| formula | space group | functional | incompressibility [GPa] |
|---|---|---|---|
| VMg2LaN4 | Pmn21 | r²SCAN | 123 |
| AlCuSeS | Cc | r²SCAN | 80 |
| PdZr2Si2 | P4/mbm | SevenNet-l3i5 (machine-learned potential) | 139 |
| Ga2BaB2O7 | Cmcm | r²SCAN | 89 |
| Cu4CsSe3 | P4/mmm | r²SCAN | 43 |
| Ga2Au2Mg | P63/mmc | r²SCAN | 87 |
| Y2CsBr7 | Cmmm | r²SCAN | 28 |
| Ir3Zr2Sc | P4/mmm | r²SCAN | 190 |
| AgCrVO3F3 | P212121 | r2SCAN+U | 58 |
| Zn3MgO4 | Pmn21 | r²SCAN | 143 |
| Pd6Cu2Al | Fmmm | r²SCAN | 175 |
| wurtz-stannite CdAg2GeS4 | - | r²SCAN | 59 |